Simulation summary

| Crystal | Symmetry | Method | Result |
|---|---|---|---|
| PuRb₃Cs₂O₆ | C2/m | r2SCAN meta-GGA | hole effective mass along [010] 3.0 m_e; effective mass of holes at 14° to the bc-plane normal 3.2 m_e; mh* (14° from c) 6.6 m_e |
| GaK₅O₄ | Pmmn | r2SCAN meta-GGA | hole eff. mass (a direction) 8.3 m_e; mh* along c 9.9 m_e; hole effective mass along [010] 17 m_e |